First-principles data

Formula & Space group & Functional & Result \\
\hline
Ga$_{3}$AlPBi$_{3}$ & Pmm2 & PBEsol & bulk modulus B$_{0}$ 49 GPa \\
K$_{4}$Sn$_{9}$ & P2$_{1}$/c & r2SCAN & ⟨q$_{Bader}$⟩(K) 0.79 e; ⟨q$_{Bader}$⟩(Sn) -0.35 e \\
Sr$_{2}$PtIrO$_{6}$ & C2/m & r2SCAN & density-of-states mass of conduction electrons 13 m_e; effective density of states in the conduction band at room temperature 1.1e+21 per cm³; energy offset of the next same-spin conduction band 0.00 eV; effective mass of holes 1.5 m_e; hole DOS mass m$_{dh}$ 2.5 m_e; 300 K effective density of valence-band states N$_{V}$ 1e+20 per cm³ \\
LaTiAsO$_{2}$ & Cmcm & r2SCAN & 5d-projected local density of states at the Fermi level per eV per lanthanum atom 0.001; 4f-projected local density of states at the Fermi level per eV per lanthanum atom 0.001; 3d-projected local density of states at the Fermi level per eV per titanium atom 0.019; 4s-projected local density of states at the Fermi level per eV per arsenic atom 0.00; 4p-projected local density of states at the Fermi level per eV per arsenic atom 0.035; 2p-projected local density of states at the Fermi level per eV per oxygen atom 0.002 \\